Calculated properties

Within r²SCAN, In₄GaAlN₃As₃ (Cm, No. 8) is found to have a density of states within about 0.4 eV of the Fermi level of 0.147 states/eV per atom and an energy of mixing from Ga5AlN3As3 and In5AlN3As3 in the P31m structure of -43.25 meV/atom. Within r2SCAN+rVV10, Na₂Ag₂HfTe₄ (C2/m, No. 12) is found to have an absorption of a small sphere in water (400 to 700 nm) of 12 μm²/μm³ and an absorption of a small sphere in water (700 to 1350 nm) of 1.6 μm²/μm³. Within r²SCAN, Li₇SbO₆ (R3, No. 146) (remark: signs depend on the cell's orientation) is found to have a Pockels coefficient (r13) of -0.49 pm/V, a Pockels coefficient (r33) of -0.40 pm/V, a Pockels coefficient (r11) of 0.28 pm/V, a Pockels coefficient (r41) of -0.12 pm/V, a Pockels coefficient (r22) of -0.10 pm/V and a Pockels coefficient (r51) of 0.02 pm/V. Within r2SCAN+DMFT at 600 K with a fixed double counting, W₃CrPt₈ (Pmmm, No. 47) is found to have a magnetic ions' share of the states at the poorer edge of the gap by DMFT, taken as 0 if there is no gap or a wide band sets it of 0.00 %.